Simulation summary

When Nb<sub>3</sub>Ru<sub>4</sub>Ga in R-3m, no. 166 is calculated with r²SCAN, the minimum niobium–ruthenium bond distance d<sub>min</sub> is 2.67 Å and the minimum ruthenium–gallium bond distance d<sub>min</sub> is 2.67 Å.
When CsAuTl in P2<sub>1</sub>/c, no. 14 is calculated with r²SCAN, the minimum gold–thallium bond distance d<sub>min</sub> is 2.83 Å and the minimum cesium–gold bond distance d<sub>min</sub> is 3.65 Å.
When PrErCu2O2S2 in P4mm is calculated with r²SCAN, the minimum erbium–oxygen bond distance d<sub>min</sub> is 2.20 Å, the minimum praseodymium–oxygen bond distance d<sub>min</sub> is 2.34 Å and the minimum copper–sulfur bond distance d<sub>min</sub> is 2.36 Å.
When AuCrO2 in R-3m is calculated with r2SCAN+U, the minimum chromium–oxygen bond distance d<sub>min</sub> is 2.00 Å and the minimum gold–oxygen bond distance d<sub>min</sub> is 2.08 Å.
We ran r²SCAN on SrNi<sub>5</sub>As<sub>3</sub> in Cmcm, no. 63 and found that its minimum nickel–arsenic bond distance d<sub>min</sub> is 2.28 Å and its minimum strontium–arsenic bond distance d<sub>min</sub> is 3.15 Å.
When Mg<sub>2</sub>IrZn in Cmcm, no. 63 is calculated with r²SCAN, the closest Zn–Zn contact distance is 2.42 Å, the minimum iridium–zinc bond distance d<sub>min</sub> is 2.49 Å and the minimum magnesium–iridium bond distance d<sub>min</sub> is 2.69 Å.
When Cs<sub>2</sub>CuF<sub>4</sub> in Cmce, no. 64 is calculated with r²SCAN, the minimum copper–fluorine bond distance d<sub>min</sub> is 1.91 Å and the minimum cesium–fluorine bond distance d<sub>min</sub> is 3.01 Å.
We ran r2SCAN+rVV10 on Tl3YSb2Te6 in C2/m and found that its minimum antimony–tellurium bond distance d<sub>min</sub> is 3.07 Å, its minimum yttrium–tellurium bond distance d<sub>min</sub> is 3.08 Å and its minimum thallium–tellurium bond distance d<sub>min</sub> is 3.40 Å.
When LiBaGaAs<sub>2</sub> in C2/m, no. 12 is calculated with r²SCAN, the minimum gallium–arsenic bond distance d<sub>min</sub> is 2.47 Å, the minimum lithium–arsenic bond distance d<sub>min</sub> is 2.51 Å and the minimum barium–arsenic bond distance d<sub>min</sub> is 3.23 Å.
When Cm<sub>4</sub>BCl<sub>5</sub> in C2/m, no. 12 is calculated with r2SCAN+rVV10, the nearest-neighbour distance d(Cm–B) is 2.52 Å and the nearest-neighbour distance d(Cm–Cl) is 2.80 Å.
When ordered Zr<sub>2</sub>Ge<sub>0.5</sub>Si<sub>0.5</sub> in P4/mcc, no. 124 is calculated with r²SCAN, the closest Ge–Ge contact distance is 2.67 Å, the closest Si–Si contact distance is 2.67 Å and the minimum zirconium–silicon bond distance d<sub>min</sub> is 2.82 Å.
We ran r²SCAN on Ag<sub>3</sub>MnPd<sub>3</sub>O<sub>8</sub> in C2/m, no. 12 and found that its minimum manganese–oxygen bond distance d<sub>min</sub> is 1.90 Å, its minimum palladium–oxygen bond distance d<sub>min</sub> is 2.02 Å and its minimum silver–oxygen bond distance d<sub>min</sub> is 2.08 Å.